DFT results

According to r²SCAN, Ru2 V1 (No. 71) has a theoretical density of 10.38 g/cm^3, a mean NN distance of 2.645 Å, a lattice parameter a of 2.708 Å, a cell length b of 3.679 Å, a c of 8.127 Å and an average Ru-site bond length (12 nearest neighbors) of 2.675 Å. According to HSE, In2Ga3Al2As7 (R3m) has a calculated energy gap of 0.85 eV. At the r²SCAN + SOC level, electron transport in Ge1 In1 S3 (No. 12) (remark: The undoped crystal's own electrons and holes change the coefficient by 10 μV/K or more up to 10¹⁸ per cm³ at 900 K, and the second set's often at heavier doping and lower temperature too. Those values hang on the gap, and on giving electrons and holes the same relaxation time. r2SCAN usually makes a gap too narrow. HSE06 gives these bands a gap of 1.41 eV) shows a Seebeck coefficient S at T = 900 K and doping concentration 1e+18 cm⁻³ of -522 μV K⁻¹, a Seebeck coefficient S at T = 900 K and doping concentration 1e+19 cm⁻³ of -414 μV K⁻¹, a Seebeck coefficient S at T = 900 K and doping concentration 1e+20 cm⁻³ of -224 μV K⁻¹ and a Seebeck coefficient S at T = 900 K and doping concentration 1e+21 cm⁻³ of -71 μV K⁻¹. At the r²SCAN+U+rVV10 level, Br2 Cl5 Cu2 K3 (No. 139) shows a 3p-projected electron count per Cl site in the occupied bands of 5.6 and a band center ε_3p − EF of occupied Cl states of -2.43 eV. At the r²SCAN level, Hf6 Pd1 Se2 (No. 189) shows a calculated energy gap including spin-orbit interaction of 0.00 eV. According to r²SCAN+rVV10, Ba2 Ni1 Sb2 (No. 72) has a calculated energy gap of 0.00 eV. According to r²SCAN, Ca2 Ge3 Ir4 Mn1 (No. 115) has a Ca 3d partial density of states at the Fermi level per eV per Ca atom of 0.21, a Mn 3d partial density of states at the Fermi level per eV per Mn atom of 0.24, an Ir 5d partial density of states at the Fermi level per eV per Ir atom of 0.31, a Ge 4s partial density of states at the Fermi level per eV per Ge atom of 0.053 and a Ge 4p partial density of states at the Fermi level per eV per Ge atom of 0.25. According to r²SCAN+rVV10, Cl6 Na1 Ru1 Tl2 (No. 225) has a density of states effective mass for electrons of 1.0 mₑ, a Nc at 300 K of 2.5e+19 cm⁻³, an E(next same-spin CB) − E(lowest CB) of 2.07 eV, an exchange splitting between the conduction band minima of the two spin channels of 1.22 eV, a hole mass of 3.1 mₑ and a mh* (DOS) of 5.5 mₑ. At the r²SCAN+rVV10 level, tetragonal Ca4As2O(001) deposited on cubic SrTiO3(100) shows a work of separation of 0.996 J/m2, a shortest interatomic distance across the interface of 2.41 Å and an interface dipole Δ of -0.181 eV. According to r²SCAN, SrLa2Ir (R-3m) has a volume of 40.6 Å3/atom. At the r²SCAN+rVV10 level, Ge1 Hg1 Li2 Se4 (No. 121) (evaluated at temperature T = 300 K) shows a cubic anharmonic force as a percentage of the harmonic force at classical thermal displacements of 23, a percentage share of four-phonon interactions in the scattering of heat-conducting phonons of 28 and a 100 × κC/(κP + κC) of 5. At the r²SCAN with HSE06 band edges level, a H interstitial defect in F5 Li1 Ti1 (No. 15) shows a ZPL position for hole capture by a center of charge 0 of 5.27 eV, a reorganisation energy λ for hole capture by a centre of charge 0 of 0.82 eV, a mean phonon energy of the q → q + 1 hole-capture transition with q = 0 of 77 meV, a lower bound on the electron–phonon coupling strength (Huang–Rhys S) for hole capture at defect charge 0 of 10.6, a classical energy barrier for hole capture by multiphonon emission at charge 0 of 6.06 eV and an Eem (radiative h⁺ capture, initial charge 0) of 4.46 eV. According to r²SCAN+rVV10, Cu3Au(111) on CoSi2(111) (fluorite structure) has a work of separation of 2.85 J/m2, a work of adhesion (capped at twice the metal surface energy) of 2.85 J/m2 and an equilibrium interface separation deq of 1.86 Å. According to r²SCAN+rVV10, Au1 Po1 Rb1 (No. 194) has a bulk elastic modulus of 30 GPa. According to r²SCAN+U, F6 Ni2 Pd1 (No. 162) has a μ0M of 0.22 T. At the r²SCAN level, C1 Mn3 Sn1 (No. 221) shows a manganese electric field gradient (Vzz) of -10.8 ×10²¹ V/m², an EFG asymmetry parameter η at the Mn site of 0.16, an absolute value of the nuclear quadrupole coupling constant of manganese of 86.1 MHz, a highest ν_NQR(Mn) of 25.7 MHz, a tin electric field gradient (Vzz) of 4.84 ×10²¹ V/m² and an EFG asymmetry parameter η at the Sn site of 0.00. At the r²SCAN level, Al4 Ba1 O12 Sb2 (No. 87) (evaluated at temperature T = 300 K) shows an a-axis phonon thermal conductivity κph of 7.7 W/(m·K), a κph ∥ b of 7.7 W/(m·K) and a κ_lat (c axis) of 9.5 W/(m·K). According to HSE06 + SOC, ZnSe/Ge on Cd0.3125Mg0.6875S(110) has a VBO (ZnSe − Ge) of -1.57 eV, a calculated Eg(ZnSe) of 2.20 eV and a calculated Eg(Ge) of 0.505 eV. In the lab, the interface of Ge with ZnSe shows a valence band offset of 1.4 eV (in size, average value, amorphous and crystalline Ge, photoemission). According to r²SCAN+rVV10, from the Fermi surface, Er2 Ga1 Si1 (No. 26) has a direction-averaged plasma frequency of 3.30 eV. According to rev-vdW-DF2, F6 Pt1 Rb2 (No. 164) (remark: doubtful) has a me* of 3.53 mₑ. At the r²SCAN+rVV10 level, C2H8B2F6LiNO (No. 63) shows a ∂Eg/∂p of 152 meV/GPa, a calculated ∂Eg/∂(ln V) of -2.82 eV, a calculated direct band gap deformation potential ∂Eg,dir/∂ln V of -2.82 eV and a bulk modulus (K) of 18.5 GPa. According to the RPA on two polymorphs (on r²SCAN's orbitals), wurtzite BN has a random-phase approximation (RPA) energy referenced to the alternative crystal structure of 7 meV atom⁻¹. According to r²SCAN, Si2 Sr3 Zn1 (No. 14) has a hole mass 5° off the a-axis of 2.4 mₑ, a hole effective mass along [010] of 3.0 mₑ and a hole effective mass mh* at 5° from the (001) normal of 3.5 mₑ. According to r²SCAN, La2 Pt4 Zn5 (No. 69) has an imaginary part of the interband dielectric function at 3 eV of 12 and an imaginary part of the interband dielectric function at 5 eV of 8.7.